Crystal, Space group, Method, Conventional cell volume [Å³], Number of formula units Z, Volume per atom [Å³]
Ti₃B₈P₆, P3̄m1, DFT-PBE, 192.4, 1, 11.32